Ru11Mo (space group Pmm2) by CHGNet 0.3.0 (machine-learned potential) → unit cell volume 169.1 Å³, number of atoms in the cell 12
monoclinic Mo2WGaLiO8 (space group Cm) by DFT-HSE06 → unit cell volume 283.4 Å³, number of formula units Z 2, volume per atom 10.90 Å³
monoclinic Zn2Cd2PSe2Br (space group Pc) by r²SCAN+rVV10 → unit cell volume (16 atoms) 408.0 Å³
monoclinic Cd3GeO4 (space group Cm) by rev-vdW-DF2 → unit cell volume (16 atoms) 223.7 Å³
triclinic AlGe (space group P-1) by DFT-r2SCAN → unit cell volume 84.68 Å³, number of formula units Z 2
rhombohedral sodium zirconium chloride (space group R-3) by rVV10 → unit cell volume (hexagonal axes) 690.6 Å³, number of atoms in the cell 27
monoclinic bismuth trisulfide (space group C2/m) by PBE+D3(BJ) → unit cell volume (Z = 2) 255.1 Å³
orthorhombic NbTaO5 (space group Pmn21) by DFT-PBE → unit cell volume (Z = 2) 199.1 Å³
tetragonal RhNi4Ca2Ge3 (space group P-4m2) by DFT-r2SCAN → unit cell volume (10 atoms) 159.5 Å³
trigonal Zr6C2B (space group P-31m) by DFT-r2SCAN → unit cell volume (9 atoms) 161.5 Å³
monoclinic B4N2PAs (space group Cm) by GFN1-xTB (tight binding) (remark: doubtful: it relaxed to a cell whose proportions differ from the given one's by over 8%) → unit cell volume (Z = 2) 158.0 Å³
monoclinic Sn5PbS6 (space group C2/m) by mBEEF → unit cell volume 600.1 Å³, number of formula units Z 2
monoclinic AgSrLiTe2 (space group P2/m) by r²SCAN+rVV10 → unit cell volume (10 atoms) 286.1 Å³
C49 zirconium disilicide by PET-OMat-S (machine-learned potential) → unit cell volume (12 atoms) 202.1 Å³
monoclinic Ag4GaIr3S8O32 (space group C2/m) by DFT-HSE06 → unit cell volume 1263 Å³, number of atoms in the cell 96
tetragonal In4ZrHf2 (space group P4/mbm) by PET-MAD-S 1.6 (machine-learned potential) → unit cell volume (14 atoms) 324.3 Å³, volume per atom 23.16 Å³
monoclinic NbZrY2N4 (space group P2/m) by DFT-r2SCAN → unit cell volume 101.6 Å³, number of atoms in the cell 8, volume per atom 12.70 Å³
tetragonal AgTiZr (space group I4mm) by DFT (LDA) → unit cell volume 108.0 Å³, number of formula units Z 2
tetragonal mercuric selenide (space group P42/mnm) by PET-OMat-S (machine-learned potential) → unit cell volume 260.4 Å³, number of formula units Z 4
C18H8Cl2F3N5O2 (space group P-1) by r²SCAN+rVV10 → unit cell volume 886.2 Å³, number of atoms in the cell 76
cubic CrLaF6 (space group Fm-3m) by DFT-HSE06 → unit cell volume 607.3 Å³, number of formula units Z 4, volume per atom 18.98 Å³
orthorhombic perovskite scandium orthoaluminate by MACE-MPA-0 (machine-learned potential) → unit cell volume (20 atoms) 190.9 Å³
hexagonal Pb3Sc5C (space group P63/mcm) by DFT-PBE → unit cell volume (18 atoms) 393.8 Å³
InGaSbAs (space group R3m) by DFT-PBEsol → unit cell volume (hexagonal axes) 342.7 Å³, number of formula units Z 3
HfZr6In (space group Amm2) by DFT-r2SCAN → unit cell volume 1098 Å³, number of formula units Z 6, volume per atom 22.87 Å³
tetragonal CuAl (space group P4/mmm) by DFT-PBEsol → unit cell volume 25.94 Å³, number of atoms in the cell 2, volume per atom 12.97 Å³
tetragonal HgInO (space group P4/mmm) by DFT (LDA) → unit cell volume 53.50 Å³, number of atoms in the cell 3
rhombohedral Y2CaCF4 (space group R-3m) by DFT-HSE06 → unit cell volume (hexagonal axes) 342.2 Å³, number of atoms in the cell 24, volume per atom 14.26 Å³
Cs2PtP2 (space group I4/mmm) by DFT-r2SCAN → unit cell volume (Z = 8) 1792 Å³
SrCr3Ga5 (space group P4/nmm) by DFT-r2SCAN → unit cell volume 322.4 Å³, number of atoms in the cell 18
HfSi4C5 (space group Cm) by PET-OMat-S (machine-learned potential) → unit cell volume (20 atoms) 233.4 Å³, volume per atom 11.67 Å³
orthorhombic ZnRuN5H13O2Cl4 (space group Cmc21) by r²SCAN+rVV10 → unit cell volume 1163 Å³, number of formula units Z 4, volume per atom 11.18 Å³